We ran r2SCAN+rVV10 on K3TlPa2Te6 [C2/m] and found that its magnetization M is 0.00 Bohr magnetons per atom.
When Ba3Ga2Sb4 [C2/m] is calculated with r2SCAN+rVV10, the real relative permittivity (n² − k²) at 633 nm is 9.8 and the absorptive part ε_2 of the complex permittivity for 633 nm light is 13.